Calculated properties

r2SCAN+U gives Li₃Sr₂MoO₆ [C2/m, no. 12] a volume of 12.6 Å³/atom.

r2SCAN meta-GGA predicts that YScPtAu [P4mm, no. 99] has a volume of 20.3 Å³/atom.